First-principles data

Q: What does DFT (r2SCAN) give for Mg4N2S in Cmcm?
A: The closest Mg–N contact distance is 2.06 Å and the closest Mg–S contact distance is 2.48 Å.

Task: estimate the DFT (r2SCAN) result for Ti3AlN in C2/m.
Answer: closest Ti–N contact distance 2.05 Å and smallest aluminum–aluminum separation d_min 2.68 Å

Task: estimate the r2SCAN+rVV10 result for skippenite (Bi2TeSe2) (temperature: 600 K).
Answer: κL 0.89 W/m·K, isotopically pure lattice thermal conductivity 0.89 W/m·K, κ_lat (grain size 100 nm) 0.74 W/m·K, thermal diffusivity due to phonons 0.67 mm²/s, volumetric heat capacity at constant volume 1.33 MJ/(m³ K) and heat-capacity-weighted anharmonic linewidth (% of frequency) 7.7

Q: What does DFT (r2SCAN) give for Y2Cu3In5 in Ibam?
A: The average Bader volume of Y is 18.1 Å^3, the average Bader volume of Cu is 18.2 Å^3 and the average Bader volume of In is 24.2 Å^3.

Task: estimate the DFT (r2SCAN) result for SrAg2BSe4 in I222.
Answer: L* 45, a* coordinate in CIELAB color space 3, colour coordinate b* -16 and C* value in CIELAB color space 16

Q: What does DFT (r2SCAN) give for ZnAl2Se2S2 in C2?
A: The normalized first moment of the occupied S 3p projected density of states about the VBM is -2.58 eV.

Q: What does DFT (r2SCAN) give for Sr6Cu2N in P21/c?
A: The Cu-site Vzz is 2.37 ×10²¹ V/m², the η of the EFG at Cu is 0.28, the abs(CQ) for Cu is 12.6 MHz, the highest-frequency Cu NQR line is 6.38 MHz, the N-site Vzz is 0.66 ×10²¹ V/m² and the η of the EFG at N is 0.78.

Q: What does r2SCAN+rVV10 and r2SCAN give for ZnInAsSe in R3m?
A: The frequency of the most intense IR-active phonon is 168 1/cm, the integrated intensity of the strongest infrared absorption band is 269 km/mol, the total infrared intensity is 777 km/mol and the highest infrared-active longitudinal optical mode frequency is 254 1/cm.

Task: estimate the r2SCAN+rVV10 result for AsSeS in P21.
Answer: hull distance 82 meV per atom, atomisation energy per atom 3.01 eV/atom and ρ 3.85 g cm⁻³

Task: estimate the r2SCAN+U result for Sr3InCrO6 in R-3c.
Answer: O 2p electron count per atom (filled states) 5.2 and normalized first moment of the occupied O 2p projected density of states about the VBM -2.45 eV

Q: What does DFT (PBEsol) give for Sr2ZnNBi in P21/m?
A: The cell volume per atom is 25.1 Å³ per atom.

Task: estimate the EAM (force field) result for Mg3WPt12 in P4/mmm.
Answer: cell volume per atom 15.7 Å³ per atom